{"formula": "Hf2IrPdSi2", "sg": "Pmn21", "xc": "DFT-PBEsol", "cell volume V [Å³]": 187.3, "number of atoms in the cell": 12}
{"formula": "hexagonal Ta6BSi2", "sg": "P-62m, #189", "xc": "DFT-PBE", "conventional cell volume [Å³]": 140.1, "number of atoms in the cell": 9}